Computed values

SnGeSi₂O₈ (Amm2, no. 38) by rigid-ion Morse (force field) => conventional cell volume (48 atoms) 459.1 Å³
Tb₃Dy₂Te₆ (terbium dysprosium telluride) (C2/m, no. 12) by r²SCAN+rVV10 => unit cell volume 680.0 Å³, number of atoms in the cell 22, volume per atom 30.91 Å³
HfPt₂S₅Te (Cm, no. 8) by PBE+D3(BJ) => cell volume V (Z = 2) 371.6 Å³, volume per atom 20.64 Å³
Ca₂LaFe₃O₉ (calcium lanthanum iron oxide) (P-3m1, no. 164) by SevenNet-l3i5 (machine-learned potential) => volume of the unit cell (Z = 1) 174.1 Å³
MgMoN₂ (magnesium molybdenum nitride) (P6₃/mmc, no. 194) by r²SCAN => volume of the conventional unit cell (8 atoms) 77.19 Å³, volume per atom 9.649 Å³
Hf2TiSe3S3 (P1) by rVV10 => volume of the unit cell 209.9 Å³, number of formula units Z 1, volume per atom 23.32 Å³
In2TeSe (P63mc) by r²SCAN+D3(BJ) => unit cell volume 262.6 Å³, number of formula units Z 2
In3AlP4 (P-43m) by r²SCAN => cell volume 194.4 Å³, number of formula units Z 1
Au-Sn-Co-In compound AuSnCo₆In₄ (P3m1, no. 156) by MACE-MPA-0 (machine-learned potential) => unit cell volume (12 atoms) 199.0 Å³
Cd₂Zn₅S₇ (cadmium zinc sulfide) (R3m, no. 160) by Stillinger-Weber (force field) => unit cell volume (hexagonal axes) 887.4 Å³, number of atoms in the cell 42
Hf2Co2Sn (P4/mbm) by r²SCAN => unit cell volume 169.2 Å³, number of formula units Z 2
Fe-Ir-Ni compound FeIrNi₂ (Fm-3m, no. 225) by MACE-MPA-0 (machine-learned potential) => cell volume 199.4 Å³, number of formula units Z 4
Zn-Pb compound Zn₁₁Pb (I4₁/amd, no. 141) by r²SCAN => conventional cell volume (Z = 4) 767.0 Å³
La2InAs (Cmcm) by r²SCAN => unit cell volume 508.0 Å³, number of atoms in the cell 16
CaMg₂Se₃ (calcium magnesium selenide) (Immm, no. 71) by vdW-DF => unit-cell volume (12 atoms) 286.5 Å³
rock-salt PbTe (Fm-3m, no. 225) by WC => cell volume V 271.0 Å³, number of atoms in the cell 8
RbP3 (I4/mcm) by GGA-PBEsol => conventional cell volume 510.9 Å³, number of atoms in the cell 16, volume per atom 31.93 Å³
WN₂ (tungsten nitride) (P6₄22, no. 181) by r²SCAN => volume of the unit cell (Z = 3) 186.7 Å³
Sc₇N (scandium nitride) (P6₃/mmc, no. 194) by r²SCAN => unit cell volume (Z = 4) 685.4 Å³
CsK2Ag3C6 (C2/m) by GGA-PBEsol => unit cell volume 619.1 Å³, number of atoms in the cell 24
Na4PuMo4O16 (I41/a) by r²SCAN+U => cell volume 1498 Å³, number of atoms in the cell 100
A15 Zr3Au (Pm-3n) by vdW-DF3-opt2 => cell volume 164.3 Å³, number of formula units Z 2, volume per atom 20.54 Å³
δ′-NbN by GGA-PBEsol => cell volume V 42.47 Å³, number of atoms in the cell 4, volume per atom 10.62 Å³
Hf₂NbB₄ (hafnium niobium boride) (Immm, no. 71) by MS0 => cell volume (14 atoms) 155.1 Å³